Computed values

Crystal  Symmetry  System  Functional  Remark  ΔE‡(N2* dissociation, RPBE) [eV]  N2 dissociation TS energy (RPBE) [eV]  Dissociative chemisorption energy of N2 with fragments on neighbouring sites at the RPBE level [eV]
YCoSi  Pnma  (101) surface  RPBE  on (101), next to Co, Si and Y  1.03  0.00  -0.88